- magnesium cyanamide (MgCN₂) [R-3m], -2% biaxial strain in the (0001) plane: DFT-r2SCAN calculated band gap 4.12 eV
- LiBeN [P6₃/mmc]: TASK calculated band gap 4.80 eV
- NaZnAl₂N₃ [Pmn2₁]: DFT-r2SCAN calculated band gap 1.24 eV
- KNaBa2Br6 [R3], +1.5% biaxial strain in the (0001) plane: evGW@r2SCAN calculated band gap 7.50 eV